First-principles data

1. Al18Ti2Mg3 (Fd-3m): r²SCAN bare conduction-electron plasma energy E_p 2.84 eV, ħω of the lowest plasmon 15.75 eV, localised surface plasmon Q factor (−ε_1/ε_2) for 633 nm light 0.38, fraction of incident sunlight absorbed by an opaque specimen 28 %, luminous transmittance of a 10 nm thick film 11 %, ⟨ε_2^inter⟩ (800–2500 nm) 85
2. Pd3Sn(100)/hexagonal Co(10-10): r2SCAN+rVV10 ideal work of separation (W_sep) 3.76 J/m^2, shortest distance across the interface 2.33 Å, contact potential difference (CPD) 0.183 eV
3. PuAgRb2Br6 (P21/c): r2SCAN+U ΔE_hull 17 meV/atom, density 4.76 g/cm^3
4. Re2LiRbO8 (C2/m): r²SCAN average volume per atom 17 Å³ per atom
5. 2D heterostructure ZrNCl/HfSeS: HSE06 with r2SCAN's spin-orbit shift theoretical band gap of HfSeS 1.411 eV, theoretical band gap of ZrNCl 2.881 eV
6. HgPu2Br6 (C2/m): HSE06 theoretical band gap E_g 2.0 eV
7. ZnBe13S15 (P3m1): r²SCAN average volume per atom 15 Å³ per atom
8. HgAg2GeTe4 (I-42m), (100) biaxial strain, ε_∥ = +1.5%, ε_⊥ = 0: PBEsol lowest Γ-point phonon frequency excluding acoustic modes (imaginary reported as negative) 26.98 cm⁻¹
9. Tc3AlCu3LaO12 (R-3): r2SCAN+U density 6.69 g/cm^3, formation energy with respect to competing phases 14 meV/atom
10. NaLuS2 (R-3m), Lu on Na's site: HSE06 (remark: further charges may be stable) (2+/+) charge transition level above the VBM 3.08 eV, (2+/+) charge transition level below the CBM 0.20 eV, (+/0) charge transition level above the VBM 3.23 eV, (+/0) charge transition level below the CBM 0.05 eV
11. Ga4Mg7Sr3 (C2/m): r²SCAN magnetic moment 0.0 μ_B/atom
12. Li4MnSn2Se7 (Cc): r2SCAN+rVV10 ΔE_hull 0.0 meV/atom, E_coh per atom 3.51 eV/atom, density 4.12 g/cm^3, formation energy with SOC -0.948 eV/atom; vs experimental value: density = 4.132 g/cm³ (monoclinic, 100 K, X-ray density)
13. Ga3AuSc2 (Pmm2): r²SCAN C44 65.4 GPa, C55 63.4 GPa, C66 62.2 GPa
14. AlCuPtHf (F-43m): r²SCAN (remark: metallic, and in good metals electrons carry most of the heat) bulk-to-shear modulus ratio 5.05, longitudinal sound velocity 4.24 km/s, speed of sound (transverse waves) 1.68 km/s, average sound velocity 1.90 km/s, Debye temp. 226 K, κ_L,min 0.68 W/m·K
15. Al4NiCo3 (Im-3m): HSE06 theoretical band gap E_g 0.0 eV
16. RuSnLi4O6 (C2): r²SCAN μ_0M 0.20 T
17. AuRb2I6 (P-1): r2SCAN+rVV10 DOS(E_F) (with SOC) 0.17 per eV per atom
18. BeNaSb (P63/mmc): HSE06 + spin-orbit coupling intrinsic a-axis conductivity normalised by the relaxation time τ at 900 K 0.0067 ×10¹⁸ per Ω m s, ratio of c-axis electrical conductivity to relaxation time at 900 K without doping 0.0029 ×10¹⁸ per Ω m s
19. Tl2HgBr4 (C2/m): r2SCAN+rVV10 ΔH_f -0.8 eV/atom
20. BaMg2Zn9 (R-3m): r²SCAN (remark: metallic, and in good metals electrons carry most of the heat) bulk-to-shear modulus ratio 1.89, longitudinal sound velocity 4.28 km/s, speed of sound (transverse waves) 2.38 km/s, average sound velocity 2.65 km/s, Debye temp. 303 K, κ_L,min 0.74 W/m·K
21. Hg0.4375Mg0.5625S0.1875Se0.8125/Cd0.1875Zn0.8125Te heterojunction grown on GaSb(110): HSE06 + spin-orbit coupling conduction band lineup (Cd0.1875Zn0.8125Te measured from Hg0.4375Mg0.5625S0.1875Se0.8125) 1.248 eV, valence band lineup (Hg0.4375Mg0.5625S0.1875Se0.8125 measured from Cd0.1875Zn0.8125Te) -0.921 eV, theoretical band gap of Hg0.4375Mg0.5625S0.1875Se0.8125 1.474 eV, theoretical band gap of Cd0.1875Zn0.8125Te 1.801 eV
22. SnInSe2 (R-3m): r2SCAN+rVV10 mean Bader basin volume V_Bader of In 21.2 Å^3, mean Bader basin volume V_Bader of Sn 23.1 Å^3, mean Bader basin volume V_Bader of Se 29.3 Å^3
23. SnZrSr2Si2O10 (P-1): r²SCAN total (electronic + ionic) dielectric constant 14
24. Sn3In2Pd6Gd3 (Pmmn): PBE+U magnetic moment 1.6 μ_B/atom
25. Nb2CuSrO6F (I-4m2), holes: HSE06 + spin-orbit coupling (remark: The holes are so heavy that they may hop rather than move in bands, which the calculation assumes) maximum S²σ/τ at 300 K 6.0 ×10¹⁰ W/(m K² s), maximum S²σ/τ at 600 K 8.0 ×10¹⁰ W/(m K² s), maximum S²σ/τ at 900 K 8.0 ×10¹⁰ W/(m K² s)
26. SrYAgSeS2 (Cmcm), holes: HSE06 + spin-orbit coupling maximum S²σ/τ at 300 K 8.3 ×10¹⁰ W/(m K² s), maximum S²σ/τ at 600 K 23 ×10¹⁰ W/(m K² s), maximum S²σ/τ at 900 K 35 ×10¹⁰ W/(m K² s)
27. In2Pd3CoSe6 (P-3m1): r²SCAN volume-specific absorption cross-section σ_abs/V of a small sphere in H₂O (400–700 nm) 16 μm²/μm³, volume-specific absorption cross-section σ_abs/V of a small sphere in H₂O (700–1350 nm) 4.6 μm²/μm³
28. Cr7Mo (I4/mmm), (001) biaxial strain, ε_∥ = +2%, ε_⊥ = 0: PBEsol lowest Γ-point phonon frequency excluding acoustic modes (imaginary reported as negative) 159.8 cm⁻¹
29. ZnIrNiTi (I-4m2): r²SCAN C11 268 GPa, C12 165 GPa, C13 189 GPa, C33 270 GPa, C44 115 GPa, C66 131 GPa
30. Cu5O10P2 (P-1): r²SCAN heat capacity per unit mass at constant volume and 298 K 0.553 J/(g K)
31. crystalline Zr3AlC4 on amorphous Al2O3 with 4.5 O/nm² between them: r²SCAN (remark: a learned potential made the glass) separated-electrode WF 4.369 eV
32. Sr3Al2P4 (C2/c), at 300 K: r²SCAN frequency at which the normalised accumulated lattice thermal conductivity for 100 nm crystallites reaches 50% 51 cm⁻¹, frequency at which the normalised accumulated lattice thermal conductivity for 100 nm crystallites reaches 90% 184 cm⁻¹